At the r²SCAN+rVV10 level, SnSb2Te4 (space group R-3m) (-2.4% biaxial strain in the (0001) plane) shows a softest optical mode frequency at q = 0 (negative if unstable) of 33.95 cm⁻¹.
In the lab, ZrSiO4 (I41/amd) shows a static permittivity of 12.5 (zircon). According to r²SCAN, ZrSiO4 (space group I41/amd) has a total (electronic + ionic) dielectric constant of 12.
According to HSE, YGdO$_2$Cl$_2$ (space group P4mm, #99) has a calculated min. direct gap of 6.32 eV.
According to BEEF-vdW, NiFBr (space group P2$_1$/m, #11) has an average volume per atom of 20 A^3/atom.